First-principles data

Rb2Na2CmO4 [C2/m] by r²SCAN -> Rb 4p orbital occupancy per atom 5.9, Rb 4p-band center vs. VBM (occupied states) -11.01 eV, Cm 6d orbital occupancy per atom 1.4, centroid of the occupied Cm 6d PDOS (VBM set to zero) -2.57 eV, Cm 5f orbital occupancy per atom 6.9, centroid of the occupied Cm 5f PDOS (VBM set to zero) -1.84 eV
MoNiB [P2_1/m] by r²SCAN -> Mo 4d orbital occupancy per atom 5.2, band center ε_4d − EF of occupied Mo states -3.43 eV, Ni 3d orbital occupancy per atom 8.7, band center ε_3d − EF of occupied Ni states -2.91 eV, B 2p orbital occupancy per atom 2.7, band center ε_2p − EF of occupied B states -4.38 eV
Y2Fe2RhIr2B4 [Fmmm] by r²SCAN -> Y 4d orbital occupancy per atom 2.0, band center ε_4d − EF of occupied Y states -2.95 eV, Fe 3d orbital occupancy per atom 6.7, band center ε_3d − EF of occupied Fe states -2.75 eV, Rh 4d orbital occupancy per atom 8.2, band center ε_4d − EF of occupied Rh states -3.39 eV
YTa6C3S6 [C2/m] by r²SCAN -> Y 4d orbital occupancy per atom 1.8, Ta 5d orbital occupancy per atom 3.8, C 2p orbital occupancy per atom 3.4, band center ε_2p − EF of occupied C states -5.23 eV, S 3p orbital occupancy per atom 4.6, band center ε_3p − EF of occupied S states -4.51 eV
TiTa5C6 [C2/m] by r²SCAN -> Ti 3d orbital occupancy per atom 2.7, band center ε_3d − EF of occupied Ti states -3.96 eV, Ta 5d orbital occupancy per atom 3.7, C 2p orbital occupancy per atom 3.4, band center ε_2p − EF of occupied C states -4.78 eV
Mg5Ag6Zn [Immm] by r²SCAN -> Ag 4d orbital occupancy per atom 9.9, band center ε_4d − EF of occupied Ag states -5.39 eV, Zn 3d orbital occupancy per atom 10, band center ε_3d − EF of occupied Zn states -7.66 eV
Cs2Pd3ScF12 [R-3m] by r²SCAN -> Cs 5p orbital occupancy per atom 6.0, band center ε_5p − EF of occupied Cs states -7.40 eV, Pd 4d orbital occupancy per atom 8.1, band center ε_4d − EF of occupied Pd states -2.67 eV, Sc 3d orbital occupancy per atom 1.0, band center ε_3d − EF of occupied Sc states -4.99 eV
RaFeTeO6 [P312] by r2SCAN+U -> Fe 3d orbital occupancy per atom 5.6, Fe 3d-band center vs. VBM (occupied states) -5.81 eV, Te 5s orbital occupancy per atom 0.7, Te 5s-band center vs. VBM (occupied states) -9.62 eV, Te 5p orbital occupancy per atom 1.2, Te 5p-band center vs. VBM (occupied states) -5.47 eV
CsRbAlF6 [P3m1] by r²SCAN -> Cs 5p orbital occupancy per atom 5.9, band center ε_5p − EF of occupied Cs states -3.88 eV, Rb 4p orbital occupancy per atom 6.0, band center ε_4p − EF of occupied Rb states -6.85 eV, Al 3p orbital occupancy per atom 0.5, band center ε_3p − EF of occupied Al states -2.80 eV
Rb2YAcO4 [P2/m] by r²SCAN -> Ac 5f orbital occupancy per atom 0.5, Ac 5f-band center vs. VBM (occupied states) -1.35 eV, O 2p orbital occupancy per atom 5.0, O 2p-band center vs. VBM (occupied states) -1.40 eV
PbAmI4 [C2/m] by r2SCAN+rVV10 -> Pb 6s orbital occupancy per atom 2.0, Pb 6s-band center vs. VBM (occupied states) -8.98 eV, Pb 6p orbital occupancy per atom 1.6, Am 6d orbital occupancy per atom 1.5, Am 5f orbital occupancy per atom 7.0, Am 5f-band center vs. VBM (occupied states) -0.24 eV
Na3Cd3OsO8 [R-3m] by r²SCAN -> Cd 4d orbital occupancy per atom 9.9, band center ε_4d − EF of occupied Cd states -7.67 eV, Os 5d orbital occupancy per atom 4.9, band center ε_5d − EF of occupied Os states -5.98 eV, O 2p orbital occupancy per atom 5.1, band center ε_2p − EF of occupied O states -3.35 eV
Tl2PaBr4Cl2 [C2/m] by r2SCAN+rVV10 -> Tl 6s orbital occupancy per atom 2.0, Tl 6s-band center vs. VBM (occupied states) -5.49 eV, Tl 6p orbital occupancy per atom 0.7, Pa 6d orbital occupancy per atom 2.3, Pa 5f orbital occupancy per atom 1.8, Pa 5f-band center vs. VBM (occupied states) -1.48 eV
HfIr2 [C2/m] by r²SCAN -> Hf 5d orbital occupancy per atom 3.0, band center ε_5d − EF of occupied Hf states -3.30 eV, Ir 5d orbital occupancy per atom 7.9, band center ε_5d − EF of occupied Ir states -3.11 eV
ScIrPtGa [Pmmm] by r²SCAN -> Sc 3d orbital occupancy per atom 1.9, band center ε_3d − EF of occupied Sc states -3.58 eV, Ir 5d orbital occupancy per atom 8.1, band center ε_5d − EF of occupied Ir states -3.09 eV, Pt 5d orbital occupancy per atom 8.9, band center ε_5d − EF of occupied Pt states -4.21 eV
CrO2 [Pnma] by r2SCAN+U -> Cr 3d orbital occupancy per atom 3.9, band center ε_3d − EF of occupied Cr states -3.19 eV, O 2p orbital occupancy per atom 4.8, band center ε_2p − EF of occupied O states -3.63 eV
Pt2CrS6 [C2/m] by r2SCAN+rVV10 -> Pt 5d orbital occupancy per atom 8.2, band center ε_5d − EF of occupied Pt states -4.09 eV, Cr 3d orbital occupancy per atom 4.7, band center ε_3d − EF of occupied Cr states -1.97 eV, S 3p orbital occupancy per atom 4.4, band center ε_3p − EF of occupied S states -3.10 eV
Ba3Ag2Ge2 [C2/m] by r²SCAN -> Ge 4p orbital occupancy per atom 3.7, band center ε_4p − EF of occupied Ge states -1.49 eV
Tl3Mn2Cl2F5 [I4/mmm] by r2SCAN+U+rVV10 -> Tl 6s orbital occupancy per atom 1.9, Tl 6s-band center vs. VBM (occupied states) -3.11 eV, Tl 6p orbital occupancy per atom 0.6, Tl 6p-band center vs. VBM (occupied states) -3.60 eV, Mn 3d orbital occupancy per atom 5.1, Mn 3d-band center vs. VBM (occupied states) -2.07 eV
Cd2Br3F [C2/m] by r2SCAN+rVV10 -> Cd 4d orbital occupancy per atom 10, Cd 4d-band center vs. VBM (occupied states) -6.84 eV, Br 4p orbital occupancy per atom 5.6, Br 4p-band center vs. VBM (occupied states) -1.43 eV, F 2p orbital occupancy per atom 5.8, F 2p-band center vs. VBM (occupied states) -2.99 eV
La2Fe9Al [Cmmm] by r²SCAN -> La 5d orbital occupancy per atom 2.6, band center ε_5d − EF of occupied La states -2.36 eV, La 4f orbital occupancy per atom 0.2, band center ε_4f − EF of occupied La states -1.55 eV, Fe 3d orbital occupancy per atom 6.7, band center ε_3d − EF of occupied Fe states -2.36 eV
YbAl2Si2O8 [P-3c1] by r²SCAN -> Yb 5d orbital occupancy per atom 0.7, band center ε_5d − EF of occupied Yb states -8.20 eV, band center ε_4f − EF of occupied Yb states -0.05 eV, Al 3p orbital occupancy per atom 0.7, band center ε_3p − EF of occupied Al states -8.96 eV
Cs2Rb4ZnFeO5 [Cm] by r2SCAN+U -> Cs 5p orbital occupancy per atom 5.9, Cs 5p-band center vs. VBM (occupied states) -9.17 eV, Rb 4p orbital occupancy per atom 5.9, Rb 4p-band center vs. VBM (occupied states) -11.09 eV, Zn 3d orbital occupancy per atom 9.9, Zn 3d-band center vs. VBM (occupied states) -5.61 eV
La2AgGa4Al3 [P-4m2] by r²SCAN -> La 5d orbital occupancy per atom 2.2, band center ε_5d − EF of occupied La states -2.61 eV, La 4f orbital occupancy per atom 0.2, band center ε_4f − EF of occupied La states -1.67 eV, Ag 4d orbital occupancy per atom 9.7, band center ε_4d − EF of occupied Ag states -5.49 eV
KCuRe2O8 [P-3] by r²SCAN -> O 2p orbital occupancy per atom 4.8, O 2p-band center vs. VBM (occupied states) -5.04 eV
NiPt2Ag [R3m] by r²SCAN -> Ni 3d orbital occupancy per atom 8.6, band center ε_3d − EF of occupied Ni states -2.42 eV, Pt 5d orbital occupancy per atom 9.0, band center ε_5d − EF of occupied Pt states -3.45 eV, Ag 4d orbital occupancy per atom 9.8, band center ε_4d − EF of occupied Ag states -4.77 eV
Hf2ZrNi4As4 [Pm] by r²SCAN -> Hf 5d orbital occupancy per atom 3.2, band center ε_5d − EF of occupied Hf states -3.33 eV, Zr 4d orbital occupancy per atom 3.2, band center ε_4d − EF of occupied Zr states -3.09 eV, Ni 3d orbital occupancy per atom 8.9, band center ε_3d − EF of occupied Ni states -2.30 eV
Sr2CaMoO6 [Pmmn] by r²SCAN -> Mo 4d orbital occupancy per atom 3.3, Mo 4d-band center vs. VBM (occupied states) -4.34 eV, O 2p orbital occupancy per atom 5.1, O 2p-band center vs. VBM (occupied states) -2.06 eV
ScHfNi2Sn2 [P3m1] by r²SCAN -> Sn 5s orbital occupancy per atom 1.4, band center ε_5s − EF of occupied Sn states -7.88 eV, Sn 5p orbital occupancy per atom 3.2, band center ε_5p − EF of occupied Sn states -2.77 eV
Sc2ZnGe2 [P4/mbm] by r²SCAN -> Sc 3d orbital occupancy per atom 2.0, band center ε_3d − EF of occupied Sc states -2.05 eV, Zn 3d orbital occupancy per atom 9.9, band center ε_3d − EF of occupied Zn states -7.64 eV, Ge 4s orbital occupancy per atom 1.4, band center ε_4s − EF of occupied Ge states -9.25 eV
CaCu4In [F-43m] by r²SCAN -> Cu 3d orbital occupancy per atom 9.8, band center ε_3d − EF of occupied Cu states -2.90 eV, In 5s orbital occupancy per atom 1.4, band center ε_5s − EF of occupied In states -5.73 eV, In 5p orbital occupancy per atom 3.0, band center ε_5p − EF of occupied In states -2.56 eV
Ti3Pt4Si4 [Immm] by r²SCAN -> Ti 3d orbital occupancy per atom 2.9, band center ε_3d − EF of occupied Ti states -2.13 eV, Pt 5d orbital occupancy per atom 9.0, band center ε_5d − EF of occupied Pt states -4.92 eV, Si 3p orbital occupancy per atom 3.0, band center ε_3p − EF of occupied Si states -4.72 eV